Calculated properties

CdZn2O3 [Cm, #8] | PBE | volume of the conventional unit cell (24 atoms) 329.6 Å³
Ni3AuInBi [P-6m2, #187] | PET-OMat-S (machine-learned potential) | volume of the conventional unit cell (Z = 1) 102.3 Å³
Cs3Cd2MnF9 [P-3m1, #164] | r2SCAN+U | volume of the conventional unit cell (Z = 1) 259.8 Å³
ZnAl2O4 spinel [Fd-3m] | AM05 | volume of the conventional unit cell 531.4 Å³ | number of atoms in the cell 56 | volume per atom 9.490 Å³
Sr2TiSnO6 [P4/mbm, #127] | rigid-ion Morse (force field) | volume of the conventional unit cell (20 atoms) 254.5 Å³
CsDyS2 [P6_3/mmc, #194] | r2SCAN+rVV10 | volume of the conventional unit cell 227.8 Å³ | number of atoms in the cell 8
TaCo2Ag [Fm-3m, #225] | EAM (force field) | volume of the conventional unit cell 225.0 Å³ | number of formula units Z 4 | volume per atom 14.06 Å³
TaSi2C3 [I-4m2, #119] | PET-OMAD-S (machine-learned potential) | volume of the conventional unit cell 139.2 Å³ | number of atoms in the cell 12
BiSeO [I4/mmm, #139] | optB88-vdW | volume of the conventional unit cell (Z = 4) 260.4 Å³ | volume per atom 21.70 Å³
stishovite (silicon dioxide) | PBEsol | volume of the conventional unit cell (6 atoms) 47.12 Å³
HgCu2SiS2Se2 [Fmm2, #42] | LDA | volume of the conventional unit cell 632.0 Å³ | number of formula units Z 4
CaThV2O8 [I-4m2, #119] | r2SCAN+U | volume of the conventional unit cell 340.6 Å³ | number of formula units Z 2
In3BP4 [Amm2, #38] | HSE06 | volume of the conventional unit cell 347.6 Å³ | number of atoms in the cell 16 | volume per atom 21.73 Å³
Sr3Bi2O8 [R-3m, #166] | vdW-DF2 | volume of the conventional unit cell (hexagonal axes) 725.8 Å³ | number of atoms in the cell 39 | volume per atom 18.61 Å³
PbUO2F4 [C2/m] | r2SCAN | volume of the conventional unit cell (Z = 2) 269.9 Å³ | volume per atom 16.87 Å³
CoRuNi2Ge4 [Pm, #6] | MACE-MPA-0 (machine-learned potential) | volume of the conventional unit cell (8 atoms) 112.4 Å³ | volume per atom 14.05 Å³